DFT results

Within r²SCAN, tetragonal NaNi4P3 [P4/mmm] is found to have a position of the reflectivity dip of 510 nm and a dip reflectivity R_dip of 34 %.
Ir_Zn (site 2 of 2) in alpha-Zn3V2O8 (1 out of 6) was studied in r²SCAN, where its total spin moment m_s of the cell equals 1 μ_B and its largest on-site spin moment equals 0.347 μ_B.
hexagonal SrAs (10-10) deposited on hexagonal CaTa4O11 (10-12) was studied in r2SCAN+rVV10 with HSE06 band edges, where its ΔE_v (SrAs relative to CaTa4O11) equals 4.33 eV and its ΔE_c (SrAs relative to CaTa4O11) equals -0.05 eV.
Within r2SCAN + spin-orbit coupling, electrons in SrHfSiO5 [C2/c] is found to have a Seebeck coefficient α for a doping density of 1e+18/cm³ at 600 K of -572 μV K⁻¹, a Seebeck coefficient α for a doping density of 1e+19/cm³ at 600 K of -376 μV K⁻¹, a Seebeck coefficient α for a doping density of 1e+20/cm³ at 600 K of -193 μV K⁻¹ and a Seebeck coefficient α for a doping density of 1e+21/cm³ at 600 K of -81 μV K⁻¹.
GaCrF6 [R-3] (at 300 K) was studied in r2SCAN+U, where its lattice thermal conductivity κ_L in the a direction equals 11 W/mK, its κ_lat (b axis) equals 11 W/mK and its lattice thermal conductivity along the c axis equals 18 W/mK.
The (100) facet of monoclinic Ti2Nb3Ru5 [C2/m] (19.4-Å-thick slab) was studied in HSE06, where its vacuum work function equals 3.90 eV.
tetragonal TiRuRh6 [P4/mmm] was studied in r²SCAN, where its Ru quadrupolar coupling magnitude equals 22.4 MHz and its highest pure quadrupole resonance frequency of ruthenium equals 6.72 MHz.
cubic Cs (110) with a cubic Cu3Au (110) overlayer was studied in r2SCAN+rVV10, where its interfacial work of separation equals 1.05 J m-2, its closest atomic contact across the interface equals 3.13 Å and its ΔΦ (Cu3Au relative to Cs) equals 2.63 eV.
tetragonal CdBeSe2 [I-42d] (temperature: 300) was studied in HSE06, where its lattice thermal conductivity (LTC) along the highest-LTC direction, HSE06-BTE, 300 K equals 8.18 W/mK, its isotopically pure mean κ_L at 300 K (HSE06, BTE) equals 8.00 W/mK, its τ_4ph⁻¹/τ_tot⁻¹ for heat-carrying phonons at T = 300 K (HSE06, Boltzmann equation) equals 9.0 %, its MFP below which phonons contribute 50% of κ_lat at 300 K (HSE06, BTE) equals 178.4 nm, its aa component of the lattice thermal conductivity tensor at 300 K (phonon Boltzmann equation, DFT-HSE06) equals 8.18 W/mK and its phononic thermal conductivity κ_ph parallel to the crystallographic b axis at 300 K from the BTE at the HSE06 level equals 8.18 W/mK.
TiNbInC [P-6m2] was studied in r²SCAN, where its ε_2 at 0.5 eV excluding the intraband (Drude) term equals 40, its ε_2 at 0.75 eV excluding the intraband (Drude) term equals 43, its ε_2 at 1 eV excluding the intraband (Drude) term equals 31, its ε_2 at 1.25 eV excluding the intraband (Drude) term equals 27, its ε_2 at 1.5 eV excluding the intraband (Drude) term equals 25 and its ε_2 at 2 eV excluding the intraband (Drude) term equals 17.
Within r²SCAN, Ca2CoIrO6 [P21/c] is found to have a largest atom-resolved magnetic moment of 2.64 μ_B, a volume magnetization μ_0M of 0.00 T and an energy gain of the FM state over the most stable alternative spin configuration of -24 meV per magnetic atom.
orthorhombic BaIrO2 [Cmcm] was studied in HSE06, where its size of the largest magnetic moment inside any iridium atomic sphere equals 0.25 μ_B.
Within r2SCAN+rVV10 with HSE06 band edges, K_i in triclinic K2GeSe3 [P-1] (defect formation energy minimized over growth conditions) is found to have a defect formation energy ΔH_D,q (q = +1, E_F = E_V) of 0.36 eV.
Within r2SCAN+rVV10, In7AlAs8 [F-43m] is found to have a bulk modulus of 62 GPa.
monoclinic Pb7S5Se2 [C2/m] was studied in HSE06, where its computed minimum direct energy gap equals 0.830 eV.
Within r²SCAN, Zr2Pd3 [I4/mmm] is found to have a reflectance at 450 nm of 37 %, a reflectance at 550 nm of 35 %, a reflectance at 633 nm of 42 % and a reflectance at 650 nm of 43 %.
Within r2SCAN+rVV10, TiMoN [P4/nmm] is found to have a mean density of states in a window of roughly ±0.2 eV centred on E_F of 0.555 states/eV per atom.
Hole carriers in tetragonal Y2TiMoO8 [I-4] was studied in r2SCAN + spin-orbit coupling, where its Seebeck coefficient α for a doping density of 1e+18/cm³ at 600 K equals 836 μV K⁻¹, its Seebeck coefficient α for a doping density of 1e+19/cm³ at 600 K equals 638 μV K⁻¹, its Seebeck coefficient α for a doping density of 1e+20/cm³ at 600 K equals 439 μV K⁻¹ and its Seebeck coefficient α for a doping density of 1e+21/cm³ at 600 K equals 243 μV K⁻¹.
Within EAM (force field), tetragonal PtAu4 [I4/m] (+1.5% biaxial (100) strain at constant perpendicular cell length) is found to have a strain energy E_s of 9.068 meV atom⁻¹ and a mean in-plane stress (negative in compression) of 5.036 GPa.
tetragonal LiNaAg2I4 [I-42m] was studied in PBEsol, where its computed band gap E_g equals 2.30 eV.
Within HSE06, orthorhombic ordered Ga0.75Al0.25N [Pmn21] is found to have a mean atomic volume of 11.1 A^3/atom.
The (0001) facet of Ti5Al2C3 MAX phase (top layer Ti, then C) was studied in r²SCAN, where its vacuum work function equals 4.73 eV.
Within r²SCAN, orthorhombic Mg8RhIn2 [Immm] is found to have a V_zz at the Rh nucleus of -4.44 ×10²¹ V/m², a Rh-site field-gradient asymmetry parameter of 0.53, a V_zz at the In nucleus of -5.31 ×10²¹ V/m², an In-site field-gradient asymmetry parameter of 0.08, an In quadrupolar coupling magnitude of 99.2 MHz and a highest pure quadrupole resonance frequency of indium of 16.5 MHz.
Within r²SCAN, Cu2HgSiTeS3 [Cm] (remark: without LO-TO splitting) is found to have a highest Γ-point phonon frequency of 481 cm^-1.